Calculated properties

We ran r2SCAN meta-GGA on Ni2CrS4 (space group C2/m) and found that its unit-cell volume (14 atoms) is 216.7 Å³.
We ran HSE06 hybrid DFT on ordered Mg0.2Hg0.8Te (space group I-4) and found that its volume of the conventional unit cell (20 atoms) is 699.8 Å³.
When As1 Br1 Cl4 Mg4 (space group Amm2) is calculated with DFT (PBEsol), the unit-cell volume (Z = 2) is 507.1 Å³ and the volume per atom is 25.36 Å³.
We ran r2SCAN meta-GGA on ScOsSi (space group P4/nmm) and found that its cell volume is 104.8 Å³ and its number of formula units Z is 2.
We ran DFT (PBEsol) on Ta2AlC MAX phase and found that its unit-cell volume (Z = 2) is 112.9 Å³.
We ran PBE+rVV10L on Ni1 Ta2 (space group Fm-3m) and found that its cell volume is 208.9 Å³ and its number of formula units Z is 4.
We ran r2SCAN meta-GGA on SrC2-II and found that its cell volume V (12 atoms) is 231.7 Å³.
We ran DFT (PBEsol) on AlB2-type ZrB2 (space group P6/mmm) and found that its unit cell volume is 30.23 Å³, its number of formula units Z is 1 and its volume per atom is 10.08 Å³.
When Ge1 Sn1 Te2 (space group Pmc21) is calculated with rev-vdW-DF2, the unit cell volume is 240.0 Å³, the number of formula units Z is 2 and the volume per atom is 30.00 Å³.
When Si2 Sr1 (space group P4132) is calculated with r2SCAN meta-GGA, the cell volume is 279.6 Å³, the number of formula units Z is 4 and the volume per atom is 23.30 Å³.
When Cs2 F4 I2 Zr1 (space group P4/mmm) is calculated with DFT (PBE), the conventional cell volume (Z = 1) is 263.4 Å³.
We ran r2SCAN meta-GGA on Ge2 S2 Se1 (space group P21/c) and found that its volume of the conventional unit cell (Z = 4) is 542.0 Å³.
We ran r2SCAN meta-GGA on Cs3RbLi2In2Br12 (space group R3m) and found that its volume of the conventional unit cell (hexagonal axes) is 1976 Å³ and its number of formula units Z is 3.
When Ge3 Si1 (space group P3m1) is calculated with DFT (PBEsol), the unit-cell volume is 87.84 Å³, the number of formula units Z is 1 and the volume per atom is 21.96 Å³.
When rock-salt GaN (space group Fm-3m) is calculated with r²SCAN+rVV10, the unit cell volume (Z = 4) is 74.48 Å³.
When Al1 Hg1 I1 S1 (space group P3m1) is calculated with vdW-DF3-opt2, the cell volume V is 117.7 Å³, the number of atoms in the cell is 4 and the volume per atom is 29.42 Å³.
When BaMg2PtAu (space group Fmm2) is calculated with SCAN+rVV10, the cell volume (Z = 4) is 462.6 Å³.
We ran HSE06 hybrid DFT on Li1 Nb1 O3 (space group P4mm) and found that its volume of the unit cell (Z = 1) is 62.09 Å³.
When Ba1 N1 Nb1 O2 (space group P4mm) is calculated with HISS, the volume of the conventional unit cell (5 atoms) is 72.04 Å³ and the volume per atom is 14.41 Å³.
When Ag3 Bi2 Li1 O6 (space group C2) is calculated with r2SCAN meta-GGA, the unit cell volume (Z = 2) is 375.6 Å³.
When F2 Pb1 (space group P-3m1) is calculated with HSE06 hybrid DFT, the cell volume is 166.6 Å³ and the number of atoms in the cell is 9.
We ran r2SCAN meta-GGA on Cu1 Hf1 Li1 S4 Zn1 (space group P222) and found that its unit cell volume is 163.7 Å³ and its number of atoms in the cell is 8.
We ran MACE-MPA-0 (machine-learned potential) on In4 Mn1 Rh2 (space group P4/mmm) and found that its volume of the unit cell (Z = 1) is 134.1 Å³ and its volume per atom is 19.16 Å³.
When O3 Pb1 Zr1 (space group P4mm) is calculated with DFT (PBE), the unit cell volume is 74.87 Å³ and the number of formula units Z is 1.
We ran r2SCAN meta-GGA on LiTlTc2O8 (space group C2/m) and found that its unit cell volume is 400.6 Å³ and its number of atoms in the cell is 24.
We ran SevenNet-0 (machine-learned potential) on TaRu2Ni3Al4 (space group P4mm) and found that its volume of the conventional unit cell is 132.6 Å³ and its number of atoms in the cell is 10.
We ran MACE-MPA-0 (machine-learned potential) on Rh4 Ti1 (space group I4/mmm) and found that its cell volume V (Z = 2) is 143.7 Å³ and its volume per atom is 14.37 Å³.
When Fe2 Ru1 (space group Fmmm) is calculated with SevenNet-0 (machine-learned potential), the unit-cell volume (12 atoms) is 144.5 Å³.
We ran PET-OMAD-S (machine-learned potential) on C2 Ta1 Zr1 (space group P4mm) and found that its unit cell volume is 140.6 Å³ and its number of atoms in the cell is 12.
We ran r²SCAN+rVV10 on La1 N3 Re1 (space group Pm-3m) and found that its volume of the unit cell (Z = 1) is 60.90 Å³.
When Ag2 Na1 Rb3 Sb2 (space group Pm) is calculated with r²SCAN+rVV10, the unit cell volume is 275.0 Å³ and the number of atoms in the cell is 8.
When Au2 Sr1 (space group Imma) is calculated with r²SCAN+rVV10, the unit-cell volume (12 atoms) is 289.2 Å³.